| Compound | Symmetry | Functional | Remark | Result | experiment |
|---|---|---|---|---|---|
| Ca2NiSi3 | Fmmm, orthorhombic | PBEsol | - | mass density 3.19 g/cm3; electronic density of states at the Fermi level N(E_F) 0.41 per eV per atom | - |
| FeZn | P4/mmm, tetragonal | r²SCAN | - | mass density 8.04 g/cm3; formation energy with respect to competing phases 9 meV per atom; cohesion energy 3.07 eV per atom; electronic density of states at the Fermi level N(E_F) 0.40 per eV per atom | - |
| SiAlON glass (39.7 at.% Si, 2.5 at.% Al, 6.9 at.% O and 50.8 at.% N) | - | r2SCAN+rVV10 | a learned potential made the glass | ρ 2.973 g/cm3; Young's modulus E 233.223 GPa; avg. CN of cations 4.008; bond length averaged over all bonds 1.739 Å; formation energy E_f -1.278 eV per atom | - |
| CeTa2Ru3 | P4/mmm | r²SCAN | - | mass density 12.87 g/cm3; formation energy with respect to competing phases 4 meV per atom; cohesion energy 6.91 eV per atom; electronic density of states at the Fermi level N(E_F) 0.42 per eV per atom | - |
| IGZO glass (In:Ga:Zn = 35:33:32) | - | r2SCAN+rVV10 | a learned potential made the glass | ρ 5.994 g/cm3; Young's modulus E 103 GPa; avg. CN of cations 4.86; bond length averaged over all bonds 2.032 Å; formation energy E_f -1.79 eV per atom | - |
| NbFe4Co | F-43m, cubic | r²SCAN | - | mass density 8.24 g/cm3 | - |
| RbPd3O6 | C2/m | r²SCAN | - | mass density 5.02 g/cm3; formation energy with respect to competing phases -5 meV per atom; cohesion energy 3.74 eV per atom | - |
| IGTO glass (In:Sn:Ga = 48:45:7) | - | r2SCAN+rVV10 | a learned potential made the glass | ρ 6.66 g/cm3 | - |
| ReSi | P213 | r²SCAN | - | mass density 13.14 g/cm3; formation energy with respect to competing phases 53 meV per atom; cohesion energy 6.31 eV per atom; electronic density of states at the Fermi level N(E_F) 0.62 per eV per atom | density 13.04 g/cm³ (X-ray) |
| amorphous Fe79Co11B10 | - | r²SCAN | a learned potential made the glass | ρ 7.621 g/cm3; mean coordination number 12.521; bond length averaged over all bonds 2.527 Å; formation energy E_f 0.073 eV per atom | - |
| Ba4Ca2Sn9O24 | C2/m, monoclinic | r²SCAN | - | mass density 5.75 g/cm3; formation energy with respect to competing phases 40 meV per atom; cohesion energy 5.11 eV per atom | - |
| cristobalite-type BAsO4 | I-4 | r²SCAN | - | mass density 3.63 g/cm3; formation energy with respect to competing phases -60 meV per atom; cohesion energy 5.23 eV per atom | density 3.64 g/cm³ |
| Mg3Hg3Se2S4 | Cm | HSE06 | - | mass density 5.223 g/cm3; average nearest-neighbour interatomic distance 2.500 Å; cell length a 15.29 Å; b lattice parameter 4.182 Å; length of lattice vector c 9.919 Å; conventional unit-cell parameter β 105.5 ° | - |
| Na4Fe2Mo3O14 | R3m | r2SCAN+U | - | mass density 3.79 g/cm3; formation energy with respect to competing phases 51 meV per atom | - |
| ScTiPd2Sn2 | P-4m2 | LDA | - | mass density 7.69 g/cm3; formation energy with respect to competing phases 39 meV per atom; electronic density of states at the Fermi level N(E_F) 0.80 per eV per atom | - |
| Zr4Zn2ON | Amm2 | r²SCAN | - | mass density 7.039 g/cm3; average nearest-neighbour interatomic distance 2.328 Å; cell length a 4.390 Å; b lattice parameter 3.275 Å; length of lattice vector c 17.25 Å; mean separation ⟨d⟩ between oxygen and its 6 closest neighbors 2.295 Å | - |
| tantalum titanium oxide glass (Ti/(Ta+Ti) = 0.39) | - | r2SCAN+rVV10 | a learned potential made the glass | ρ 6.46 g/cm3 | - |
| amorphous Si58Al42 oxynitride with 18% N | - | r2SCAN+rVV10 | a learned potential made the glass | ρ 2.73 g/cm3 | - |
| MgV4Se8 | C2/m, monoclinic | r²SCAN | - | mass density 5.18 g/cm3 | - |
| In2Ga2AlAs3P2 | Cm, monoclinic | r²SCAN | - | mass density 4.754 g/cm3; average nearest-neighbour interatomic distance 2.441 Å; cell length a 21.17 Å; b lattice parameter 4.058 Å; length of lattice vector c 5.767 Å; conventional unit-cell parameter β 105.7 ° | - |
| BaCaZnP2 | Cmc21, orthorhombic | r²SCAN | - | mass density 4.069 g/cm3; average nearest-neighbour interatomic distance 2.708 Å; cell length a 4.220 Å; b lattice parameter 16.86 Å; length of lattice vector c 6.989 Å; average first-shell bond length around the P site 2.842 Å | - |
| lanthanum zirconium hafnium titanium oxide glass (Zr/(La+Zr+Hf+Ti) = 0.16, Hf/(La+Zr+Hf+Ti) = 0.12, Ti/(La+Zr+Hf+Ti) = 0.09) | - | r2SCAN+rVV10 | a learned potential made the glass | ρ 6.31 g/cm3 | - |
| Al-Sc-O glass (cation ratio Al:Sc = 92:8) | - | r2SCAN+rVV10 | a learned potential made the glass | ρ 3.20 g/cm3 | - |
| Mo2O5 (dimolybdenum pentoxide) | Pmmn, orthorhombic | r2SCAN+U | - | mass density 4.69 g/cm3 | - |